First-principles data

Within r2SCAN meta-GGA, cation-ordered rock-salt Li₃NbO₄ is found to have a unit cell volume (64 atoms) of 592.0 Å³ and a volume per atom of 9.250 Å³.

Within PET-OMat-S (machine-learned potential), trigonal PtSeTe (No. 156) is found to have a unit cell volume of 70.52 Å³ and a number of formula units Z of 1.

Within vdW-DF-cx, tetragonal Sr₂SeF₂ (No. 139) is found to have a unit cell volume of 201.5 Å³ and a number of atoms in the cell of 10.

La3Sn2Ga (P-3m1) was studied in DFT (PBEsol), where its unit-cell volume (6 atoms) equals 171.5 Å³.